ordered NaI0.5Br0.5 (P4/mmm) / TPSS / E_mix (ref. NaI and NaBr, both Fm-3m): 20.67 meV per atom